PBEsol+D3(BJ) gives tetragonal Cu$_{2}$HgSiSe$_{4}$ (No. 121) (-3% biaxial strain parallel to (001)) a ΔE vs. the undeformed cell of 9.000 meV atom⁻¹ and a mean in-plane stress σ$_{∥}$ (positive = tensile) of -2.272 GPa. HSE06 gives triclinic Co$_{2}$Mn$_{3}$Ti(PO$_{4}$)$_{6}$ (No. 1) a largest unsigned sphere-projected magnetic moment among manganese sites of 3.31 Bohr magnetons and a largest unsigned sphere-projected magnetic moment among cobalt sites of 2.65 Bohr magnetons. HSE06 predicts that cubic KIrCl$_{6}$ (No. 216) has a calculated E$_{gap}$ of 0.7 eV. r²SCAN+rVV10 gives monoclinic C$_{12}$H$_{16}$K$_{2}$MgN$_{12}$O$_{16}$ (No. 12) a V$_{zz}$ at the K nucleus of -1.33 ×10²¹ V/m², a K quadrupolar asymmetry parameter η$_{Q}$ of 0.46, a size of the K NMR quadrupolar coupling C$_{Q}$ of 1.93 MHz, a highest NQR transition frequency for K of 1.00 MHz, a V$_{zz}$ at the Mg nucleus of -0.64 ×10²¹ V/m² and a Mg quadrupolar asymmetry parameter η$_{Q}$ of 0.35. r2SCAN gives monoclinic Pu$_{2}$CuSi$_{2}$ (No. 12) a ΔH$_{f}$ of -0.6 eV atom⁻¹. r2SCAN predicts that monoclinic La$_{6}$CN$_{3}$F$_{2}$ (No. 12) has a mean atomic volume of 19 Å³/atom. r²SCAN with HSE06 band edges predicts that GaN (000$\bar{1}$) covered by NbPd$_{3}$ (remark: this method failed its lab check) has a Schottky barrier height for electrons of 1.16 eV and a Schottky barrier height for holes of 1.99 eV. r2SCAN gives monoclinic AgMoO$_{3}$F (No. 11) a mean Ag on-site force constant of 63 N/m, a mean Mo on-site force constant of 744 N/m, a mean O on-site force constant of 249 N/m and a mean F on-site force constant of 98 N/m.